First-principles data

rock-salt mercury telluride was studied in r2SCAN+rVV10, where its Raman efficiency (strongest line) equals 0 ×10⁻⁹ per cm per sr and its Raman efficiency (total) equals 0 ×10⁻⁹ per cm per sr. cubic chromium nitride was studied in DFT (r2SCAN), where its Raman efficiency (strongest line) equals 0 ×10⁻⁹ per cm per sr and its Raman efficiency (total) equals 0 ×10⁻⁹ per cm per sr.